Computed values

r2SCAN + spin-orbit coupling predicts that n-type carriers in KB₅O₆(OH)₄·2H₂O (space group Aea2, #41) has a highest power factor over relaxation time (300 K) of 3.2 ×10¹⁰ W/(m K² s), a highest power factor over relaxation time (600 K) of 9.1 ×10¹⁰ W/(m K² s) and a highest power factor over relaxation time (900 K) of 16 ×10¹⁰ W/(m K² s).
HSE06 + spin-orbit coupling gives hole carriers in ZrMo₂O₈ (space group Pmn2₁, #31) a highest power factor over relaxation time (300 K) of 12 ×10¹⁰ W/(m K² s), a highest power factor over relaxation time (600 K) of 15 ×10¹⁰ W/(m K² s) and a highest power factor over relaxation time (900 K) of 15 ×10¹⁰ W/(m K² s).